DFT results

Calculations on NaSc2S3 (P-3m1) with r2SCAN+rVV10 yield a conventional cell volume (Z = 1) of 113.8 Å³.
Calculations on BaPdInGa (R3m) with PET-MAD-S 1.6 (machine-learned potential) yield a unit cell volume (hexagonal axes, Z = 3) of 322.4 Å³.